DFT results

1. hexagonal C1 Ga1 Hf2 (space group P6_3/mmc, no. 194): r²SCAN formation energy -0.8 eV/atom
2. Ag2CdSiSe3S (space group Cm), electrons: HSE06 with spin–orbit coupling Seebeck coefficient at 300 K (doping 1e+18 per cm³) -266 μV/K, Seebeck coefficient at 300 K (doping 1e+19 per cm³) -102 μV/K, Seebeck coefficient at 300 K (doping 1e+20 per cm³) -27 μV/K
3. tetragonal Ca3 Mn2 O8 Sr1 (space group P4mm, no. 99): r²SCAN+U formation energy -2.8 eV/atom
4. SrPbGeO4 (space group P212121): r²SCAN (remark: signs depend on the cell's orientation) ions' part of the Pockels coefficient (r63) 1.40 pm/V, ions' part of the Pockels coefficient (r41) 0.60 pm/V, ions' part of the Pockels coefficient (r52) -0.85 pm/V
5. triclinic Cu1 Pd16 Se31(100) surface (space group P1, no. 1): r²SCAN (remark: perhaps lowered by a distortion) surface energy 0.6 J/m2
6. tetragonal Co1 Mn2 Rh1 Si2 Ti2 (space group P-4m2, no. 115): r²SCAN gap slope with pressure 2.9 meV/GPa, theoretical gap slope with log volume -0.70 eV, theoretical least direct gap slope with log volume -0.59 eV, hydrostatic bulk modulus 239 GPa
7. CuMg2Se3 (space group P63/mcm): r²SCAN (remark: has imaginary modes; without LO-TO splitting) highest zone-center phonon frequency 260 cm-1
8. trigonal Bi1 K3 O9 Ta2 (space group P-3m1, no. 164): r²SCAN quadrupole coupling size (Ta) 78.8 MHz, highest NQR line (Ta) 16.9 MHz
9. YIn(AsO4)2 (space group I-4m2): r²SCAN powder d 0.19 pm/V, largest d with pump and harmonic polarised alike 0.26 pm/V, Miller ratio 0.012 pm/V
10. monoclinic Hf2 Se3 Te1 (space group Cm, no. 8): rVV10 formation energy -1.1 eV/atom
11. orthorhombic Ga3 La4 Rh1 (space group Pmm2, no. 25): r²SCAN+SOC density of states within about 0.4 eV of the Fermi level 0.881 states/eV per atom
12. orthorhombic F5 Fe1 Rb2 (space group Pnma, no. 62): r²SCAN+U field gradient Vzz (Fe) -3.46 ×10²¹ V/m², field gradient's asymmetry (Fe) 0.57
13. monoclinic Ca2 Nb1 O6 W1 (space group P2_1/c, no. 14): r²SCAN+U theoretical band gap 1.4 eV
14. pyrochlore Y2V2O7: r²SCAN+U magnetisation 0.19 T
15. monoclinic Ag2 Al1 Co3(100) surface (space group C2/m, no. 12), t_film = 8.1 Å: GGA-PBEsol mean distance to the nearest neighbour 2.460 Å, distance between the film's outermost nuclei 6.907 Å, shortest distance between two atoms 2.329 Å
16. tetragonal Ag2 Ge1 Te4 Zn1 (space group I-42m, no. 121): vdW-DF2 volume 35 Å³/atom
17. orthorhombic Cd1 Hg3 Se1 Te3 (space group Pmm2, no. 25): GGA-PBEsol shear modulus (Hill average) 13.71 GPa, Young's modulus (Hill average) 37.22 GPa, Poisson's ratio (Hill average) 0.358, longitudinal speed of sound in a polycrystal 2.890 km/s, transverse speed of sound in a polycrystal 1.360 km/s, elastic Debye temperature 142.2 K
18. monoclinic Cu1 I3 K1 Li1 (space group P2_1/m, no. 11): r²SCAN+rVV10 energy above hull 21 meV/atom, cohesive energy 2.90 eV/atom, density 4.27 g/cm³, formation energy with spin-orbit coupling -1.049 eV/atom
19. tetragonal ZrAl3(101) surface, terminated by half a plane of Al over Al, Al and Zr: r²SCAN outer atoms move out from slab middle (Al) 0.01 Å
20. YCl4 (space group C2/m): r²SCAN with spin–orbit coupling r2SCAN gap with the coupling 3.26 eV
21. orthorhombic Be1 Cd1 S1 Se1 (space group Pmn2_1, no. 31), biaxially strained by +0.8% in the (001) plane: GGA-PBEsol lowest optical phonon at the zone centre (negative if imaginary) 46.01 cm⁻¹, mean electronic relative permittivity 6.324, long-wavelength refractive index (mean over directions) 2.515
22. trigonal Al1 Au6 Y2 (space group P-3m1, no. 164): r²SCAN permittivity at 633 nm (ε1) -18, permittivity at 633 nm (ε2) 14
23. Ba6Au3In (space group P21/m), neutral Au vacancy, site 2e at 0.34 0.25 0.92, Au-rich: r²SCAN formation energy 1.5 eV
24. rhombohedral Bi2 Sb2 Te3 (space group R-3m, no. 166): rev-vdW-DF2 formation energy -0.1 eV/atom